DFT results

With RPBE, we obtain for monoclinic sodium nickel oxide an elastic constant C33 of 171 GPa, an elastic constant C44 of 51.3 GPa and an elastic constant C66 of 69.5 GPa.
With DFT (PBEsol), we obtain for Ni2Cu2Al in I4/mmm (+2% biaxial strain in the (001) plane) (remark: without LO-TO splitting) a highest-frequency Γ mode without LO–TO splitting of 328 cm⁻¹.
Calculations on Fe3Cu2 in R-3m, no. 166 with DFT (r2SCAN) (remark: not the ground state) yield a DOS near E_F (about ±0.2 eV) of 0.691 states/eV per atom, a spin polarisation near the Fermi level of -60.34 % and a highest spin moment of any atom of 2.876 μ_B.
Calculations on Tl2MnPa2S6 in C2/m, no. 12 with r²SCAN+rVV10 shifted to the HSE06 gap yield a refractive index in the long-wavelength limit of 2.47, a high-frequency dielectric constant ε_∞ of 6.08, a n(589 nm) of 2.67, an optical anisotropy Δn in the long-wavelength limit of 0.085, a birefringence value (Δn) at λ = 589 nm of 0.373 and an E_onset (direct absorption, α = 1/μm) of 1.79 eV.
Calculations on Sc3Cu7Zn2 in R-3m with DFT (r2SCAN) yield an ε_2^inter(3 eV) of 9.8 and an ε_2^inter(5 eV) of 6.1.
With r²SCAN+rVV10, we obtain for a 2D sheet of Ag2CrBr6 in R-3, no. 148 (1-layer slab) a cleavage energy of 0.23 J m⁻².
With r²SCAN+rVV10 with HSE06 band edges, we obtain for fluorine substituting for selenium (F_Se) in silicon diselenide (SiSe2) in I4/mcm, no. 140 (at the defect's most favorable μ limit) an energy of defect formation with the Fermi level at the gap centre of 1.70 eV.
With r²SCAN+rVV10, we obtain for Tl2Hg3Se4 in C2/c, no. 15 an average net Bader charge per Tl atom of 0.53 e, an average net Bader charge per Hg atom of 0.36 e and an average net Bader charge per Se atom of -0.54 e.
Calculations on C18H12N2O2 in P-1, no. 2 with r²SCAN+rVV10 yield a m_e* (DOS) of 5.9 m0, a 300 K effective density of conduction-band states N_C of 3.6e+20 cm⁻³, an energy difference between the first and second conduction bands of 1.30 eV, a m_h of 3.5 m0, a valence band DOS mass of 3.5 m0 and an effective DOS N_v (T = 300 K) of 1.6e+20 cm⁻³.
With DFT (r2SCAN), we obtain for AuTaF6 in R-3 a band gap pressure coefficient of -40.7 meV/GPa, a calculated derivative of the band gap with respect to ln V of 0.59 eV, a calculated derivative of the smallest direct gap with respect to ln V of 0.60 eV and an incompressibility K of 14.5 GPa.
Calculations on La4Mg in R-3m, no. 166 with DFT (r2SCAN) yield a volume-normalized absorption cross section of a small nanosphere in water (400–700 nm) of 16 μm²/μm³ and a volume-normalized absorption cross section of a small nanosphere in water (700–1350 nm) of 3.7 μm²/μm³.
Calculations on Se2S in P21/c, no. 14 with DFT (r2SCAN) yield a magnetic moment of 0.00 μB/atom.